Computed values

According to PBEsol+DMFT at 600 K with J = 0.3 eV, orthorhombic CaNi4O6 (Cmcm, orthorhombic) (j: 0.3, double counting: following, bands: pbesol, kelvin: 600) has a minimum of the magnetic-ion character at the VBM and at the CBM (DMFT, 0 if gapless or if the gap is set by a wide band) of 0.00 %.